Simulation summary

We ran rigid-ion Morse (force field) on ilmenite-type manganese metagermanate and found that its volume of the conventional unit cell (hexagonal axes) is 316.0 Å³ and its number of formula units Z is 6. When Mg2PdIn (space group Fm-3m, #225) is calculated with PBE, the volume of the conventional unit cell (Z = 4) is 305.1 Å³. We ran r2SCAN+U on K2MnCl5 (space group I4mm, #107) and found that its volume of the conventional unit cell (Z = 2) is 464.6 Å³. We ran MACE-MPA-0 (machine-learned potential) on Zr2WSi2 (space group P4/mbm) and found that its volume of the conventional unit cell is 168.7 Å³ and its number of formula units Z is 2. We ran HSE12 on TiTaNiSi5 (space group P4/mmm, #123) and found that its volume of the conventional unit cell (8 atoms) is 107.8 Å³. When AuCu3-type ScGa3 is calculated with r2SCAN, the volume of the conventional unit cell is 67.84 Å³, the number of formula units Z is 1 and the volume per atom is 16.96 Å³. We ran r2SCAN on Cs4RbCuSb2 (space group R-3m) and found that its volume of the conventional unit cell (hexagonal axes) is 1064 Å³ and its number of formula units Z is 3. When RhCu5 (space group C2/m) is calculated with PBEsol, the volume of the conventional unit cell (12 atoms) is 143.0 Å³. We ran PBEsol on Li2GaScO4 (space group P2/m, #10) and found that its volume of the conventional unit cell (Z = 1) is 75.41 Å³ and its volume per atom is 9.426 Å³. When Ni47Cu16Sn (space group I4/mmm) is calculated with r2SCAN, the volume of the conventional unit cell (Z = 2) is 1386 Å³. When KNa2SbSeS3 (space group Cm, #8) is calculated with r2SCAN+SOC, the volume of the conventional unit cell (16 atoms) is 430.4 Å³. When CoPd (space group R-3m, #166) is calculated with PBE, the volume of the conventional unit cell (hexagonal axes, 6 atoms) is 80.66 Å³. When La2TiN2TeS (space group I4mm, #107) is calculated with r2SCAN, the volume of the conventional unit cell is 282.4 Å³ and the number of formula units Z is 2. When Sr2Sb2O2S3 (space group C2/m, #12) is calculated with r2SCAN+rVV10, the volume of the conventional unit cell is 388.2 Å³ and the number of atoms in the cell is 18. We ran r2SCAN+rVV10 on Sc2Si5Sb3 (space group C2/m, #12) and found that its volume of the conventional unit cell is 1891 Å³ and its number of atoms in the cell is 80. When Li15TlTa16O48 (space group P-1, #2) is calculated with r2SCANh, the volume of the conventional unit cell (Z = 1) is 917.6 Å³ and the volume per atom is 11.47 Å³. We ran PET-OMAD-S (machine-learned potential) on Al2HF5 (space group C2, #5) and found that its volume of the conventional unit cell (Z = 2) is 174.0 Å³. When CaCoSi (space group P4/nmm, #129) is calculated with PBEsol, the volume of the conventional unit cell is 108.2 Å³, the number of atoms in the cell is 6 and the volume per atom is 18.04 Å³. When K2TeSe2 (space group Cmc21) is calculated with r2SCAN, the volume of the conventional unit cell (Z = 4) is 649.6 Å³ and the volume per atom is 32.48 Å³. We ran BEEF-vdW on BiSAt (space group P2_1/m, #11) and found that its volume of the conventional unit cell (Z = 2) is 244.6 Å³. We ran r2SCAN50 on SrIn2SnO6 (space group R3, #146) and found that its volume of the conventional unit cell (hexagonal axes) is 392.4 Å³ and its number of formula units Z is 3. We ran r2SCAN on MgZrIn3 (space group P4/mmm, #123) and found that its volume of the conventional unit cell (Z = 4) is 440.4 Å³ and its volume per atom is 22.02 Å³. When Sc2ZnGeO6 (space group R3, #146) is calculated with HSE06, the volume of the conventional unit cell (hexagonal axes, 30 atoms) is 324.3 Å³. We ran r2SCAN on RuPd5 (space group C2/m, #12) and found that its volume of the conventional unit cell is 176.1 Å³ and its number of atoms in the cell is 12.